Computed values

PaPtBe (space group P63/mmc) | DFT-r2SCAN | ΔE_hull 7 meV/atom | atomization energy per atom 5.99 eV atom⁻¹ | DOS(E_F) 0.75 per eV per atom | bare linear specific-heat coefficient γ_b 5.34 mJ/(mol K²) | density 13.66 g cm⁻³ | E_form (SOC) -0.749 eV atom⁻¹
MoSn2S5Se (space group P3m1) | PBEsol+DMFT | γ 4.725 mJ/(mol K²)
orthorhombic Y2AuAl (space group #38) | DFT-r2SCAN | ΔE_hull 30 meV/atom | atomization energy per atom 4.51 eV atom⁻¹ | DOS(E_F) 0.69 per eV per atom | bare linear specific-heat coefficient γ_b 6.48 mJ/(mol K²) | density 6.85 g cm⁻³ | E_form (SOC) -0.716 eV atom⁻¹
Pd2Al3 with 2 of 8 Pd atoms replaced by Au and 2 of 12 Al atoms by In | DFT-r2SCAN | relative volume of formation 0.52 % | ΔH_f -0.6609 eV/atom | ΔE vs. competing phases 0.0501 eV/atom
tetragonal In5AsSb4 (space group #119) | DFT-PBEsol | lowest ω_opt(Γ) (< 0 if imaginary) 34.14 cm^-1 | α_V/3 (300 K) 3.948 ppm/K | Grüneisen γ(300 K) 0.440 | Cp (300 K) 241.6 J/(mol K) | entropy (298.15 K) 443.1 J/(mol K)
tetragonal Ni3CuAl2 (space group #123), (110) surface, 4.1 Å thick | PBEsol+DMFT | γ 5.946 mJ/(mol K²)
orthorhombic Hf2TiN (space group #71) | DFT-r2SCAN | phonon entropy at 50 K 10.4 J/(mol K) | phonon entropy at 100 K 36.4 J/(mol K) | phonon entropy at 200 K 80.0 J/(mol K) | phonon entropy at 298 K 112.0 J/(mol K) | phonon entropy at 600 K 175.6 J/(mol K) | phonon entropy at 1000 K 225.2 J/(mol K)
hexagonal Ba3Fe2RuO9 (space group #186) | r2SCAN+U | ΔE_hull 0.0 meV/atom | DOS(E_F) 0.38 per eV per atom | bare linear specific-heat coefficient γ_b 13.5 mJ/(mol K²) | density 6.34 g cm⁻³
orthorhombic Ta14NbW (space group #65) | DFT-r2SCAN | ΔE_hull 11 meV/atom | atomization energy per atom 7.87 eV atom⁻¹ | DOS(E_F) 1.13 per eV per atom | bare linear specific-heat coefficient γ_b 42.7 mJ/(mol K²) | density 16.31 g cm⁻³ | E_form (SOC) -0.012 eV atom⁻¹
tetragonal PdCu2Au (space group #139) | DFT-r2SCAN | ΔE_hull 0.0 meV/atom | atomization energy per atom 3.97 eV atom⁻¹ | DOS(E_F) 0.25 per eV per atom | bare linear specific-heat coefficient γ_b 2.36 mJ/(mol K²) | density 12.93 g cm⁻³ | E_form (SOC) -0.149 eV atom⁻¹
orthorhombic CaCoZn3 (space group #63) | DFT-r2SCAN | ΔE_hull 82 meV/atom | atomization energy per atom 2.40 eV atom⁻¹ | DOS(E_F) 0.35 per eV per atom | bare linear specific-heat coefficient γ_b 4.15 mJ/(mol K²) | density 5.78 g cm⁻³
tetragonal Ti2TaFe3 (space group #123) | DFT-r2SCAN | ΔE_hull 31 meV/atom | atomization energy per atom 5.38 eV atom⁻¹ | DOS(E_F) 0.49 per eV per atom | bare linear specific-heat coefficient γ_b 6.96 mJ/(mol K²) | density 9.09 g cm⁻³ | E_form (SOC) -0.161 eV atom⁻¹
monoclinic Ta2Ti4CN2 (space group #5) | PBEsol+DMFT | γ 18.612 mJ/(mol K²)
MnSe2O5 (space group Pbcn) | r2SCAN+U | phonon entropy at 50 K 17.6 J/(mol K) | phonon entropy at 100 K 56.0 J/(mol K) | phonon entropy at 200 K 128.0 J/(mol K) | phonon entropy at 298 K 184.8 J/(mol K) | phonon entropy at 600 K 304.8 J/(mol K) | phonon entropy at 1000 K 401.6 J/(mol K)
orthorhombic Li3O (space group #59) | PET-MAD, harmonic, at constant volume, on a structure that the potential relaxed and DFT didn't | constant-volume heat capacity C_V at 298 K (MLIP, harmonic approximation) 72.4 J/(mol K)
tetragonal La2Ni4InSi3 (space group #115) | PBEsol+DMFT | γ 18.19 mJ/(mol K²)
Y2FeC (space group Immm) | PBEsol+DMFT | γ 14.048 mJ/(mol K²)
rhombohedral Y2GeS (space group #166) | DFT-r2SCAN | ΔE_hull 36 meV/atom | atomization energy per atom 5.46 eV atom⁻¹ | DOS(E_F) 0.17 per eV per atom | bare linear specific-heat coefficient γ_b 1.64 mJ/(mol K²) | density 4.97 g cm⁻³
tetragonal ZrPd6Ag (space group #123) | DFT-r2SCAN | ΔE_hull 9 meV/atom | atomization energy per atom 4.62 eV atom⁻¹ | DOS(E_F) 0.62 per eV per atom | bare linear specific-heat coefficient γ_b 11.60 mJ/(mol K²) | density 11.04 g cm⁻³
Au5Sn with Cu substituted for 2 of the 20 Au atoms | DFT-r2SCAN | relative volume of formation -4.08 % | ΔH_f -0.0264 eV/atom | ΔE vs. competing phases 0.0470 eV/atom
orthorhombic Nb2Ni (space group #69) | r2SCAN, quasi-harmonic to first order, at constant pressure, with the electrons' part, if any | heat capacity at constant pressure at 300 K (r2SCAN) 73.2 J/(mol K)
B2 NiAl (space group Pm-3m) | DFT-PBEsol | α_V/3 (300 K) 11.76 ppm/K | Grüneisen γ(300 K) 1.922 | Cp (300 K) 45.88 J/(mol K) | entropy (298.15 K) 51.02 J/(mol K); vs lab value: linear thermal expansion coefficient = 15 10⁻⁶/K, heat capacity = 10.984 cal/(mol K) (298 K), standard entropy = 54.1 J/(mol K) (cubic, 298 K)
zinc-blende InN | DFT-r2SCAN | α_V/3 (300 K) 3.765 ppm/K | Grüneisen γ(300 K) 0.764 | Cp (300 K) 39.02 J/(mol K) | entropy (298.15 K) 44.96 J/(mol K); vs lab value: InN (P63mc): standard entropy = 10.4 cal/(mol K) (298.15 K); InN (wurtzite, P63mc): linear thermal expansion coefficient = 3.8 10⁻⁶/K (298 K), heat capacity = 41.8 J/(mol K) (300 K)
monoclinic Ti6VAl3 (space group #11) | DFT-r2SCAN | ΔE_hull 37 meV/atom | atomization energy per atom 4.64 eV atom⁻¹ | DOS(E_F) 0.69 per eV per atom | bare linear specific-heat coefficient γ_b 16.3 mJ/(mol K²) | density 4.25 g cm⁻³
tetragonal SrCoZnGa2 (space group #123) | PBEsol+DMFT | γ 11.660 mJ/(mol K²)
BaPd2SnSe4 (space group I-42m) | r2SCAN+rVV10 | ΔE_hull 113 meV/atom | atomization energy per atom 4.01 eV atom⁻¹ | DOS(E_F) 0.19 per eV per atom | bare linear specific-heat coefficient γ_b 3.60 mJ/(mol K²) | density 6.39 g cm⁻³ | E_form (SOC) -0.834 eV atom⁻¹
L12 PtNi3 (space group Pm-3m), -1% biaxial strain in the (110) plane | PBEsol+DMFT | γ 39.664 mJ/(mol K²)
orthorhombic Ca2MgO3 (space group #31) | PET-MAD, harmonic, at constant volume, on a structure that the potential relaxed and DFT didn't | constant-volume heat capacity C_V at 298 K (MLIP, harmonic approximation) 120.6 J/(mol K)
CsCl-type RuSi (space group #221), -3.6% [111] uniaxial strain | PBEsol+DMFT | γ 0.466 mJ/(mol K²)
monoclinic Ni2CoSe6 (space group #12) | r2SCAN+rVV10 | ΔE_hull 34 meV/atom | atomization energy per atom 3.76 eV atom⁻¹ | DOS(E_F) 0.29 per eV per atom | bare linear specific-heat coefficient γ_b 6.21 mJ/(mol K²) | density 6.26 g cm⁻³
orthorhombic Rb3AgSe4 (space group #71) | r2SCAN+rVV10 | ΔE_hull 87 meV/atom | atomization energy per atom 2.88 eV atom⁻¹ | DOS(E_F) 0.39 per eV per atom | bare linear specific-heat coefficient γ_b 7.36 mJ/(mol K²) | density 4.18 g cm⁻³
rhombohedral Zr2Fe3Co (space group #166) | DFT-r2SCAN | ΔE_hull 24 meV/atom | atomization energy per atom 5.22 eV atom⁻¹ | DOS(E_F) 0.70 per eV per atom | bare linear specific-heat coefficient γ_b 9.84 mJ/(mol K²) | density 7.66 g cm⁻³